First-principles data

* hexagonal Cu₃Zn (P6₃/mmc): r²SCAN product of resistivity and electron mean free path along the least favourable axis 9.00 ×10⁻¹⁶ Ω m²
* rhombohedral Ca₃PtO₆ (R3̄): r²SCAN (remark: without LO-TO splitting) highest-frequency Γ mode without LO–TO splitting 674 cm⁻¹
* orthorhombic Zr₃RhPt₂In₂Al (Amm2): r²SCAN elastic constant C11 168 GPa, elastic constant C12 116 GPa, elastic constant C13 131 GPa, elastic constant C22 244 GPa, elastic constant C23 103 GPa, elastic constant C33 240 GPa
* Se(101̄0) [P3₁21] on NaH(100) [Fm3̄m]: r2SCAN+rVV10 with HSE06 band edges valence band lineup (Se measured from NaH) 0.0331 eV, conduction band lineup (Se measured from NaH) -3.29 eV
* double-layer Pt₂TlSe₃: r2SCAN+rVV10 ideal work of separation 0.471 J m-2, shear stiffness 36.1 GPa/nm, z_min(upper-layer nuclei) − z_max(lower-layer nuclei) 1.732 angstrom
* Fe (R-3m): r²SCAN per-atom electron population of the occupied Fe(3d) states 6.7, iron 3d band centre (filled states only, Fermi level at zero) -2.74 eV
* monoclinic Bi₃AlSb₂O₁₁ (Pc), Mössbauer hyperfine parameters of 121Sb: r²SCAN mean IS (vs. InSb) 8.07 mm/s
* TiHfO4 (I41/a), on the lattice of TiGeO4: MS1 calculated direct gap E_g,dir 4.069 eV
* orthorhombic AgInZrS₄ (Imma), hole-type charge carriers: HSE06+SOC Seebeck coefficient S at T = 300 K and doping concentration 1e+18 cm⁻³ 600 μV K⁻¹, Seebeck coefficient S at T = 300 K and doping concentration 1e+19 cm⁻³ 407 μV K⁻¹, Seebeck coefficient S at T = 300 K and doping concentration 1e+20 cm⁻³ 240 μV K⁻¹, Seebeck coefficient S at T = 300 K and doping concentration 1e+21 cm⁻³ 96 μV K⁻¹
* Zn2Ti3O8 (C2/m): r²SCAN elastic constant C44 85.5 GPa, elastic constant C55 75.4 GPa, elastic constant C66 33.6 GPa, elastic constant C15 -2.5 GPa, elastic constant C25 -9.0 GPa, elastic constant C35 -37.3 GPa
* orthorhombic Ge₂ON₂ (Cmc2₁), erbium dopant on a germanium site: r2SCAN with HSE06 band edges (remark: further charges may be stable) zero-phonon energy for electron capture at a centre of charge 0 3.00 eV, relaxation energy E_rel (electron capture, initial charge 0) 0.87 eV, mean phonon energy E_ph for capture of an electron by the 0 charge state 56 meV, lower limit of the Huang-Rhys parameter for electron capture at q = 0 15.4, classical nonradiative multiphonon (NMP) barrier for electron capture in charge state 0 1.31 eV, PL peak position for radiative electron capture by the 0 charge state 2.13 eV
* trigonal TaV₃In₂C₂ (P3m1): MS0 formation energy per atom -0.36 eV per atom
* monoclinic RbPBr₆ (C2/m), +3% equibiaxial strain in (001): GGA-PBEsol strain-induced change in total energy 1.374 meV atom⁻¹, direction-averaged in-plane stress σ_ip (positive for tension) 0.223 GPa
* monoclinic MgCoCl₄ (P2/m): r2SCAN+U+rVV10 volume 21.4 Å³ per atom
* rhombohedral Mg₂Zn₃STe₄ (R3m), +1.5% equibiaxial strain in (112̄0): HSE calculated bandgap energy 1.95 eV
* orthorhombic Ag2SO4 (Fddd), (001) surface, ending in 2 O over Ag2S, from the bulk band edges: r²SCAN valence band maximum below the vacuum level 6.25 eV